Simulation summary

Within DFT (PBE), ZrMo5N6 (space group C2/m, No. 12) is found to have a unit cell volume (Z = 2) of 253.0 Å³.

Within DFT (r2SCAN), TiAgCuGa (space group F-43m, No. 216) is found to have a cell volume of 238.9 Å³, a number of formula units Z of 4 and a volume per atom of 14.93 Å³.

Within DFT (r2SCAN), Sr4Pd5Zn3 (space group P-6m2, No. 187) is found to have a unit cell volume of 286.3 Å³, a number of formula units Z of 1 and a volume per atom of 23.86 Å³.

Within DFT (r2SCAN), TiFeAl (space group I4mm, No. 107) is found to have a cell volume V (Z = 2) of 84.18 Å³ and a volume per atom of 14.03 Å³.

Gd4Mg2Cu3 (space group Cmmm, No. 65) was studied in DFT (r2SCAN), where its cell volume V equals 862.6 Å³, its number of formula units Z equals 4 and its volume per atom equals 23.96 Å³.

ZrAu2 (space group I4/mmm, No. 139) was studied in rev-vdW-DF2, where its conventional cell volume (6 atoms) equals 112.5 Å³.

Within DFT (r2SCAN), K3Na2F5 (space group I4/mmm) is found to have a unit-cell volume of 330.6 Å³ and a number of formula units Z of 2.

Within HSE06+D3(BJ), TaWS3Se (space group P3m1, No. 156) is found to have a unit cell volume of 216.3 Å³ and a number of formula units Z of 2.

Co3In2O8 (space group C2/m, No. 12) was studied in hybrid DFT (HSE06), where its unit cell volume equals 268.4 Å³, its number of atoms in the cell equals 26 and its volume per atom equals 10.32 Å³.

Within PET-OMat-S (machine-learned potential), Hf2ZrCN2 (space group P-3m1, No. 164) is found to have a volume of the conventional unit cell (Z = 1) of 72.77 Å³ and a volume per atom of 12.13 Å³.

In5PAs4 (space group R-3m) was studied in PET-OMAD-S (machine-learned potential), where its unit cell volume (hexagonal axes) equals 664.9 Å³ and its number of formula units Z equals 3.

Cu3ZnInSnO6 (space group P6_322, No. 182) was studied in hybrid DFT (HSE06), where its conventional cell volume (24 atoms) equals 309.6 Å³.